hybrid DFT (HSE06) predicts that Ga8P4As3Sb in P3m1 (ε_[11-20] = +2%, uniaxial) has a calculated band gap of 0.19 eV.

HSE06 with r²SCAN's spin-orbit shift predicts that Sb2Te2Se on In2Se3-tet has a calculated lower sheet's gap of 1.504 eV and a calculated upper sheet's gap of 0.762 eV.

r²SCAN+rVV10 gives Ta2TeSe2 in C2/m a volume of 23.4 Å³/atom.

DFT (r2SCAN) gives BaNdInO4 in P21/c a formation energy of -2.80 eV/atom.

DFT (r2SCAN) gives TiAlCe3S7 in P6_3 a log moment slope with log volume of 0.06 and a hydrostatic bulk modulus of 57.2 GPa.

DFT (r2SCAN) gives Pd2Te in I4/mmm a states at the Fermi level of 0.48 per eV per atom.

DFT (r2SCAN) gives RuCaF6 in R-3 a mean on site force constant (Ca) of 136 N/m, a mean on site force constant (Ru) of 725 N/m and a mean on site force constant (F) of 129 N/m.

SevenNet-0 (machine-learned potential) predicts that Ni2CoMgN in P4/mmm has a volume of 11.0 Å³/atom.

DFT (r2SCAN) predicts that CoFeLaAs2 in I-4m2 has a plasma frequency of 2.43 eV, a rms Fermi velocity of 2.97 ×10⁵ m/s, a resistivity times mean free path of 26.5 ×10⁻¹⁶ Ω m², a lowest plasma frequency of 2.19 eV, a highest plasma frequency of 2.84 eV and a resistivity times mean free path along best axis of 21.1 ×10⁻¹⁶ Ω m².

r²SCAN+rVV10 shifted to the HSE06 gap gives CsGeAsCl6 in P312 a refractive index at 589 nm (across c) of 2.04 and a refractive index at 589 nm (along c) of 2.00.

hybrid DFT (HSE06) gives PaVSiO6 in P312 a calculated band gap of 2.76 eV.

OFR2 predicts that SrCa3Ga2 in P4mm has a volume of 30.6 Å³/atom.

DFT (r2SCAN) gives Ni3Pd7 in C2/m a largest spin moment on one atom of 1.013 μB.

DFT (r2SCAN) gives Ag4ZrSc in P4/mmm an elastic constant (C11) of 128 GPa, an elastic constant (C12) of 114 GPa, an elastic constant (C13) of 81.8 GPa, an elastic constant (C33) of 179 GPa, an elastic constant (C44) of 55.3 GPa and an elastic constant (C66) of 90.1 GPa.

DFT (r2SCAN) predicts that Co2V2Y in I4/mmm has a wavelength (dip in reflectance) of 390 nm and a reflectance (dip in reflectance) of 53 %.

DFT (r2SCAN) predicts that AgBa3SbO6 in R-3c has a field gradient Vzz (Ag) of -9.28 ×10²¹ V/m², a field gradient's asymmetry (Ag) of 0.00, a field gradient Vzz (Ba) of -11.5 ×10²¹ V/m², a field gradient's asymmetry (Ba) of 0.49, a quadrupole coupling size (Ba) of 65.9 MHz and a highest NQR line (Ba) of 34.2 MHz.